crystal & space group & case & method & unpaired-spin count for q = +1 & unpaired-spin count for q = 0 & unpaired-spin count for q = -1 \\
\hline
AgZnPO$_4$ & P2$_1$, no. 4 & interstitial Ag & r2SCAN with HSE06 band edges & 0.00 & 1 & 0.00 \\